Computed values

formula & symmetry & method & result \\
\hline
MnSiO$_3$ & No. 20 & r2SCAN+U & net magnetization 0.00 μB/atom \\
Ti$_3$Mo$_3$Si$_2$B & No. 189 & DFT-r2SCAN & formation energy per atom -0.60 eV per atom \\